First-principles data

Task: estimate the r2SCAN result for dolomite-type SrMg(CO3)2.
Answer: cell volume (hexagonal axes, 30 atoms) 343.8 Å³ and volume per atom 11.46 Å³

Task: estimate the PET-MAD-S 1.6+D3(BJ) (machine-learned potential) result for ordered Ba0.25Sr0.75F2 (Pm-3m).
Answer: unit cell volume (12 atoms) 203.0 Å³ and volume per atom 16.92 Å³